crystal & space group & system & functional & shear modulus (Hill average) [GPa] & Young's modulus (Hill average) [GPa] & Poisson's ratio (Hill average) & longitudinal speed of sound in a polycrystal [km/s] & transverse speed of sound in a polycrystal [km/s] & elastic Debye temperature [K] \\
\hline
Ge1 Pd2 Si1 Ti2 & Pmc2_1, #26 & m/n superlattice, m = 4, n = 4 & PET-OMat-S (machine-learned potential) & 69.84 & 182.3 & 0.305 & 5.812 & 3.077 & 412.0 \\